Al4 Y1 Zr5 (P4/mmm, no. 123) | LDA | unit cell volume 194.7 Å³ | number of formula units Z 1 | volume per atom 19.47 Å³